r2SCAN gives InYTeSe (Ima2) a unit-cell volume of 484.0 Å³ and a number of formula units Z of 4.
PW91 gives Nb6AlGa (Pm-3) a unit-cell volume of 139.5 Å³, a number of formula units Z of 1 and a volume per atom of 17.44 Å³.